Simulation summary

We ran r2SCAN meta-GGA on cubic Laves phase NaPt$_2$ and found that its g(E$_F$) is 0.35 per eV per atom.